Q: What does r2SCAN+D3(BJ) give for SiBr4 (space group I-42m, No. 121)?
A: The softest optical mode frequency at q = 0 (negative if unstable) is 38.64 cm⁻¹.

Q: What does PET-MAD-S 1.6 (machine-learned potential) give for In5Ga2P5As2 (space group R3m, No. 160) (+1.5% equibiaxial strain in (0001), other strain components zero)?
A: The softest optical mode frequency at q = 0 (negative if unstable) is 30.49 cm⁻¹.

Task: estimate the PBEsol result for Hf3NbFe4 (space group P4/mmm, No. 123).
Answer: softest optical mode frequency at q = 0 (negative if unstable) 55.05 cm⁻¹

Task: estimate the PBEsol result for TaMo3 (space group Fm-3m, No. 225).
Answer: softest optical mode frequency at q = 0 (negative if unstable) 191.7 cm⁻¹

Q: What does HSE06 give for Rb2CuAuC4 (space group Pmmm) (at 0.5 GPa)?
A: The softest optical mode frequency at q = 0 (negative if unstable) is 25.99 cm⁻¹.

Q: What does PBEsol give for BaAlGaPo4 (space group I222, No. 23)?
A: The softest optical mode frequency at q = 0 (negative if unstable) is 16.31 cm⁻¹.

Q: What does PET-MAD-S 1.6 (machine-learned potential) give for Ga6P3As2Sb (space group P3m1, No. 156)?
A: The softest optical mode frequency at q = 0 (negative if unstable) is 39.25 cm⁻¹, the lattice thermal conductivity (κxx + κyy + κzz)/3 at 300 K is 21.80 W/m·K, the κ_lat ⊥ c at 300 K is 25.56 W/m·K, the c-axis phonon thermal conductivity κph at T = 300 K is 14.27 W/m·K and the average κL at 300 K (isotopically pure) is 22.36 W/m·K.

Q: What does r2SCAN give for ordered ZnS0.5Te0.5 (space group R3m, No. 160) (strained +5.4% in shear between [0001] and [1-100])?
A: The softest optical mode frequency at q = 0 (negative if unstable) is 35.61 cm⁻¹.

Q: What does MACE-MPA-0 (machine-learned potential) give for Fe4Ir8In3Ga (space group Pm-3m, No. 221)?
A: The softest optical mode frequency at q = 0 (negative if unstable) is 53.19 cm⁻¹.

Task: estimate the PBEsol result for ordered Mg0.75Zn0.25O (space group Imm2, No. 44) (at 8 GPa).
Answer: softest optical mode frequency at q = 0 (negative if unstable) 171.3 cm⁻¹, lattice thermal conductivity (κxx + κyy + κzz)/3 at 300 K 31.71 W/m·K and average κL at 300 K (isotopically pure) 33.08 W/m·K

Task: estimate the rVV10 result for As4Te2S (space group R-3m, No. 166).
Answer: softest optical mode frequency at q = 0 (negative if unstable) 26.58 cm⁻¹

Task: estimate the PET-OMat-S (machine-learned potential) result for InGaAsP (space group P-4m2, No. 115) (uniaxial strain ε = +1.5% along [001]).
Answer: softest optical mode frequency at q = 0 (negative if unstable) 50.64 cm⁻¹

Task: estimate the r2SCAN+D3(BJ) result for Ag2TeBr6 (space group R-3, No. 148) (lattice parameters set to Ag2TeCl6 values).
Answer: softest optical mode frequency at q = 0 (negative if unstable) 27.84 cm⁻¹

Task: estimate the PET-MAD-S 1.6 (machine-learned potential) result for V4Ga2CN (space group P-3m1).
Answer: softest optical mode frequency at q = 0 (negative if unstable) 100.0 cm⁻¹

Task: estimate the HSE12s result for ScCd2 (space group P6/mmm, No. 191) (lattice parameters set to ScZn2 values).
Answer: softest optical mode frequency at q = 0 (negative if unstable) 32.27 cm⁻¹

Q: What does HSE06 give for TiIrPtNi (space group Pmmm, No. 47)?
A: The softest optical mode frequency at q = 0 (negative if unstable) is 119.0 cm⁻¹.